Calculated properties

MgSb₄Te₇ (space group #164) was studied in AMSET without the carriers' screening of phonons (r2SCAN's bands fitted to HSE06's, with spin-orbit coupling), where its AMSET hole drift mobility at T = 900 K equals 24 cm² V⁻¹ s⁻¹, its peak thermoelectric power factor (PF) for holes calculated with AMSET at 900 K equals 6.3 μW/(cm K²), its AMSET-predicted Seebeck coefficient α at nh = 10¹⁹ cm⁻³ and T = 900 K equals 49 uV/K, its peak p-type ZT at 900 K with an assumed lattice thermal conductivity equals 0.34, its AMSET hole mobility along the second-best axis at 900 K equals 31 cm² V⁻¹ s⁻¹ and its polar optical phonon scattering rate of holes in the pure crystal at 900 K equals 119.7 per ps.

Within AMSET without the carriers' screening of phonons (r2SCAN's bands fitted to HSE06's, with spin-orbit coupling), KMgBi (space group #129) (temperature: 900, bands: hse06, carriers: holes, doping: 19) is found to have an AMSET hole drift mobility at T = 900 K of 14 cm² V⁻¹ s⁻¹, an AMSET hole mobility along the second-best axis at 900 K of 21 cm² V⁻¹ s⁻¹, a polar optical phonon (POP) fraction of intrinsic hole scattering at 900 K of 94 %, a polar optical phonon scattering rate of holes in the pure crystal at 900 K of 238.2 per ps, an AMSET carrier mobility at a p-type doping level of 10¹⁹ cm⁻³ and T = 900 K of 13 cm² V⁻¹ s⁻¹ and an AMSET electrical conductivity at 900 K for a hole concentration of 10¹⁹ cm⁻³ of 22 S/cm.